First-principles data

According to PBE+U, monoclinic La2MnNiO6 has a unit cell volume (Z = 2) of 240.6 Å³.

At the PBEsol level, Ag3SnF7 (Cm) shows a conventional cell volume (22 atoms) of 312.4 Å³.

According to PBEsol, Ca6Sc2N2Bi3Sb (C2) has a volume of the conventional unit cell (28 atoms) of 678.3 Å³ and a volume per atom of 24.23 Å³.

According to PBE, rock-salt CsBr (Fm-3m) has a unit cell volume (Z = 4) of 404.6 Å³.

According to r²SCAN, ZrRhGa4 (Cmcm) has a unit cell volume of 399.4 Å³ and a number of formula units Z of 4.

According to r2SCAN+rVV10, Ra2P2S6 (P21/c) has a unit-cell volume of 525.4 Å³ and a number of atoms in the cell of 20.

At the MACE-MPA-0 (machine-learned potential) level, Y3Sc2InN6 (C2/m) shows a cell volume of 322.0 Å³ and a number of atoms in the cell of 24.

According to r2SCAN+rVV10, SrBe2N2 (I4/mcm) has a cell volume of 234.8 Å³, a number of formula units Z of 4 and a volume per atom of 11.74 Å³.